Calculated properties

formula & symmetry & method & result & measured \\
\hline
Fe5W(PO4)6 & No. 1 & HSE & highest Fe on-site moment magnitude within atom-centered spheres 4.07 Bohr magnetons; highest W on-site moment magnitude within atom-centered spheres 0.42 Bohr magnetons & - \\
Ca3Cu2O4Br2 & No. 139 & HSE & highest Cu on-site moment magnitude within atom-centered spheres 0.66 Bohr magnetons & - \\
manganese selenate & No. 62 & HSE & highest Mn on-site moment magnitude within atom-centered spheres 4.21 Bohr magnetons & ordered moment = 5 μB (CuSO4 type, for Mn, neutron diffraction) \\
CaCu3Ni4O12 & No. 204 & HSE & highest Ni on-site moment magnitude within atom-centered spheres 1.01 Bohr magnetons; highest O on-site moment magnitude within atom-centered spheres 0.11 Bohr magnetons & - \\